Computed values

formula; symmetry; theory; remark; result
Cd₂Ti; #12; r²SCAN+rVV10; -; unit cell volume (6 atoms) 117.2 Å³
titanium tin carbide MAX phase; -; LAK; -; "unit cell volume 122.3 Å³; number of atoms in the cell 8; volume per atom 15.29 Å³"
FeIrSrB₂; #119; DFT (PBEsol); -; "unit cell volume 150.3 Å³; number of atoms in the cell 10; volume per atom 15.03 Å³"
UPd2Al3; P6/mmm; DFT (PBEsol); not the ground state; unit cell volume (6 atoms) 102.4 Å³
Y3Rh5Ga2; P4/mbm; DFT (r2SCAN); -; "unit cell volume 356.4 Å³; number of atoms in the cell 20; volume per atom 17.82 Å³"
Na2HfI6; R-3; PET-OMat-S+D3(BJ) (machine-learned potential); -; "unit cell volume (hexagonal axes) 990.7 Å³; number of formula units Z 3"
Cd3Zn3S2Te4; Pm; PET-OMAD-S (machine-learned potential); -; "unit cell volume (12 atoms) 332.3 Å³; volume per atom 27.69 Å³"
CuGaSeS; I212121; DFT-LDA; -; unit cell volume (16 atoms) 310.7 Å³
AgTaF6; R-3; r²SCAN+U; -; unit cell volume (hexagonal axes, Z = 3) 388.6 Å³
Co₃MnGe₂; #164; DFT (r2SCAN); -; "unit cell volume 140.8 Å³; number of atoms in the cell 12; volume per atom 11.73 Å³"
silver metaniobate; #148; DFT (r2SCAN); -; unit cell volume (hexagonal axes, Z = 6) 405.0 Å³
B1 lead monotelluride; -; DFT (PBEsol); -; "unit cell volume (Z = 4) 266.6 Å³; volume per atom 33.32 Å³"
BiSr₂Ba₂SbTe; #26; r²SCAN+rVV10; -; unit cell volume (14 atoms) 603.3 Å³
Ga₂CdNb; #123; DFT-LDA; -; "unit cell volume (4 atoms) 64.58 Å³; volume per atom 16.15 Å³"
Sn₄Ga₈Mg₄AsN₁₅; #8; r²SCANh; -; "unit cell volume 835.2 Å³; number of formula units Z 2"
AlTiHf₂C₄; #47; DFT-LDA; -; "unit cell volume 87.93 Å³; number of formula units Z 1; volume per atom 10.99 Å³"
HfPaC₂; #166; DFT (r2SCAN); -; "unit cell volume (hexagonal axes, 12 atoms) 174.2 Å³; volume per atom 14.52 Å³"
Sc₃C₂; #166; hybrid DFT (HSE06); -; "unit cell volume (hexagonal axes) 253.1 Å³; number of formula units Z 3"
Cd₂STe; #123; DFT (r2SCAN); -; unit cell volume (4 atoms) 97.57 Å³
Ni₂Zr₃Si₃; #63; DFT (PBE); -; "unit cell volume 502.4 Å³; number of atoms in the cell 32; volume per atom 15.70 Å³"
magnesium gallium selenide; #121; DFT (PBE); -; "unit cell volume 365.9 Å³; number of formula units Z 2"
epsilon-iron monosilicide; #198; DFT (PBEsol); -; unit cell volume (8 atoms) 85.53 Å³
SnAg₂NiTe₄; #121; DFT (r2SCAN); -; "unit cell volume 484.1 Å³; number of atoms in the cell 16"
cubic caesium lead fluoride; -; DFT-LDA; -; "unit cell volume 104.7 Å³; number of formula units Z 1"